Compound, Space group, System, Method, Remark, Substitution energy [eV]
GaAl5, P-6m2, "substitutional tin impurity at the gallium site, 1-in-4 replacement", PBEsol, -, 0.5
yttrium oxyorthogermanate (Y2GeO5), C2/c, "substitutional silicon impurity at the oxygen site (site 5 of 5), 1-in-20 replacement", PBEsol, -, 7.1
Nb3S4, P6_3/m, "substitutional lanthanum impurity at the niobium site, 1-in-12 replacement", r2SCAN-L, doubtful: it includes the strain energy of another functional's geometry, -0.7
beta-tellurium trioxide, -, "substitutional tin impurity at the tellurium site, 1-in-8 replacement", MS-B86bl, -, 1.6